First-principles data

At the r2SCAN+U level, ZnNiO(AsO4) [Pnma] shows a calculated band-gap energy of 0.41 eV.